Formula	Space group	Functional	Mean density of states in a window of roughly ±0.2 eV centred on EF [states/eV per atom]
RhCuPt3	I4mm	HSE06	0.397